Calculated properties

Crystal; Space group; System; Functional; Remark; Result
Ga2TeSe2; I41md; Pr on Ga's site, in the growth that favours it most; r²SCAN+rVV10 with HSE06 band edges; -; "defect formation energy at the valence band maximum (q = +1) 1.50 eV; defect formation energy at the valence band maximum (q = 0) 1.83 eV; defect formation energy at the valence band maximum (q = -1) 4.08 eV; defect formation energy at the valence band maximum (q = -2) 6.04 eV"
ZrSnS3; Pnma; interstitial H, in the growth that favours it most; r²SCAN+rVV10 with HSE06 band edges; -; "defect formation energy at the valence band maximum (q = +1) 0.28 eV; defect formation energy at the valence band maximum (q = -1) 2.74 eV"
Y₃CuGeS₇; P6₃; copper-site vacancy, at the chemical potential limit most favorable to the defect; r²SCAN with HSE06 band edges; -; "defect formation energy at the valence band maximum (q = +1) 0.64 eV; defect formation energy at the valence band maximum (q = -1) 1.26 eV"
Bi₃InSn₂Se₈; C2/m; lead at the bismuth position, 4i site, fractional coordinates 0.35, 0, 0.14, growth regime where this defect forms most readily; r²SCAN+rVV10 with HSE06 band edges; -; "defect formation energy at the valence band maximum (q = 0) 0.63 eV; defect formation energy at the valence band maximum (q = -1) 0.63 eV"
chromium trioxide; Ama2; phosphorus at the chromium position, assuming phase equilibrium with the bulk decomposition products; r²SCAN+rVV10 with HSE06 band edges; -; "defect formation energy at the valence band maximum (q = +3) -1.06 eV; defect formation energy at the valence band maximum (q = +1) 0.35 eV; defect formation energy at the valence band maximum (q = 0) 1.58 eV; defect formation energy at the valence band maximum (q = -1) 3.85 eV"
ZnBeSi₂N₄; I4̄; silicon antisite on the beryllium site, at the chemical potential limit most favorable to the defect; r²SCAN with HSE06 band edges; further charges may be stable; "defect formation energy at the valence band maximum (q = +2) -4.15 eV; defect formation energy at the valence band maximum (q = 0) 4.50 eV"
Sn₃TeSe₈; R3̄m; tellurium-site vacancy, at the chemical potential limit most favorable to the defect; r²SCAN+rVV10 with HSE06 band edges; -; "defect formation energy at the valence band maximum (q = +2) 1.25 eV; defect formation energy at the valence band maximum (q = +1) 1.35 eV; defect formation energy at the valence band maximum (q = 0) 1.55 eV"
Mg5(BO3)3F; Pnma; F on O's site, site 8d at 0.01 0.14 0.81, in the growth that favours it most; r²SCAN with HSE06 band edges; -; "defect formation energy at the valence band maximum (q = +1) -2.59 eV; defect formation energy at the valence band maximum (q = 0) 2.79 eV; defect formation energy at the valence band maximum (q = -1) 7.43 eV"
β-silver metavanadate; Cm; chlorine at the oxygen position, 2a site (0.43, 0, 0.85), in equilibrium with the host's decomposition products; r²SCAN with HSE06 band edges; further charges may be stable; "defect formation energy at the valence band maximum (q = 0) 1.24 eV; defect formation energy at the valence band maximum (q = -1) 5.02 eV"
Ta₂Pt₃Se₈; Pbam; molybdenum at the tantalum position, at the chemical potential limit most favorable to the defect; r²SCAN with HSE06 band edges; further charges may be stable; "defect formation energy at the valence band maximum (q = +1) -0.05 eV; defect formation energy at the valence band maximum (q = 0) 0.76 eV; defect formation energy at the valence band maximum (q = -1) 2.08 eV"
BeZnGe₂As₄; I4̄2m; nickel at the zinc position, at the chemical potential limit most favorable to the defect; r²SCAN with HSE06 band edges; -; "defect formation energy at the valence band maximum (q = +2) 1.53 eV; defect formation energy at the valence band maximum (q = +1) 0.81 eV; defect formation energy at the valence band maximum (q = 0) 0.81 eV; defect formation energy at the valence band maximum (q = -1) 1.44 eV; defect formation energy at the valence band maximum (q = -2) 2.55 eV"
K₂Zr(BO₃)₂; R3̄m; nitrogen at the oxygen position, at the chemical potential limit most favorable to the defect; r²SCAN with HSE06 band edges; -; "defect formation energy at the valence band maximum (q = 0) 2.08 eV; defect formation energy at the valence band maximum (q = -1) 4.46 eV"
AgScS₂; P3̄m1; sulfur-site vacancy, at the chemical potential limit most favorable to the defect; r²SCAN with HSE06 band edges; further charges may be stable; "defect formation energy at the valence band maximum (q = +2) 0.69 eV; defect formation energy at the valence band maximum (q = +1) 1.72 eV; defect formation energy at the valence band maximum (q = 0) 2.47 eV"
columbite-type zinc metavanadate; -; vanadium interstitial, at the chemical potential limit most favorable to the defect; r²SCAN with HSE06 band edges; further charges may be stable; "defect formation energy at the valence band maximum (q = +4) -7.26 eV; defect formation energy at the valence band maximum (q = +3) -4.83 eV; defect formation energy at the valence band maximum (q = +2) -2.44 eV; defect formation energy at the valence band maximum (q = +1) 0.05 eV; defect formation energy at the valence band maximum (q = 0) 2.71 eV"
strontium cyanate; R3c; oxygen-site vacancy, 18b position, fractional coordinates 0.17, 0.42, 0.54, equilibrated with the material's decomposition products; r²SCAN with HSE06 band edges; further charges may be stable; "defect formation energy at the valence band maximum (q = +2) -0.63 eV; defect formation energy at the valence band maximum (q = +1) -0.10 eV; defect formation energy at the valence band maximum (q = 0) 1.98 eV; defect formation energy at the valence band maximum (q = -1) 6.81 eV; defect formation energy at the valence band maximum (q = -2) 11.87 eV"
copper vanadium selenide; P4̄3m; selenium-site vacancy, at the chemical potential limit most favorable to the defect; r²SCAN with HSE06 band edges; further charges may be stable; "defect formation energy at the valence band maximum (q = +1) 1.84 eV; defect formation energy at the valence band maximum (q = 0) 2.64 eV"
Mg2ZnS3; Cc; F on S's site, site 4a at 0.38 0.24 0.62, in the growth that favours it most; r²SCAN with HSE06 band edges; -; "defect formation energy at the valence band maximum (q = +1) -1.00 eV; defect formation energy at the valence band maximum (q = 0) 2.27 eV; defect formation energy at the valence band maximum (q = -1) 5.55 eV"
Sc3GaO6; R-3; Ni on Sc's site, in the growth that favours it most; r²SCAN with HSE06 band edges; -; defect formation energy at the valence band maximum (q = -3) 14.59 eV
La₂Zn₂O₅; Pnma; lithium at the zinc position, under growth conditions most conducive to the defect, on the 4a site at (0, 0, 0); r²SCAN with HSE06 band edges; further charges may be stable; "defect formation energy at the valence band maximum (q = +1) 0.82 eV; defect formation energy at the valence band maximum (q = -1) 0.56 eV"
perovskite YGaO₃; -; yttrium-site vacancy, at the chemical potential limit most favorable to the defect; r²SCAN with HSE06 band edges; -; "defect formation energy at the valence band maximum (q = +3) 2.66 eV; defect formation energy at the valence band maximum (q = +1) 3.68 eV; defect formation energy at the valence band maximum (q = 0) 5.80 eV; defect formation energy at the valence band maximum (q = -1) 7.31 eV; defect formation energy at the valence band maximum (q = -2) 8.47 eV; defect formation energy at the valence band maximum (q = -3) 10.57 eV"
Zn₃WN₄; Pmn2₁; tungsten interstitial, assuming phase equilibrium with the bulk decomposition products; r²SCAN with HSE06 band edges; -; "defect formation energy at the valence band maximum (q = +2) 2.80 eV; defect formation energy at the valence band maximum (q = +1) 4.94 eV"
Ti₂Pd₂AlSb; I4̄2d; palladium-site vacancy, at the chemical potential limit most favorable to the defect; r²SCAN with HSE06 band edges; further charges may be stable; "defect formation energy at the valence band maximum (q = +2) 2.27 eV; defect formation energy at the valence band maximum (q = +1) 1.91 eV; defect formation energy at the valence band maximum (q = 0) 2.11 eV; defect formation energy at the valence band maximum (q = -3) 4.79 eV; defect formation energy at the valence band maximum (q = -4) 6.00 eV"
Sr₃MoO₆; P2₁/c; lanthanum at the strontium position, under growth conditions most conducive to the defect, on the 2a site at (0, 0, 0); r²SCAN with HSE06 band edges; "further charges may be stable; Its formation energy is below zero at every Fermi level, so either the crystal takes up this defect in bulk, or a competing phase that would limit it isn't listed"; defect formation energy at the valence band maximum (q = +1) -2.98 eV
MgScGaO4; Imma; Pr on Sc's site, in the growth that favours it most; r²SCAN with HSE06 band edges; -; "defect formation energy at the valence band maximum (q = +1) 1.99 eV; defect formation energy at the valence band maximum (q = 0) 2.75 eV"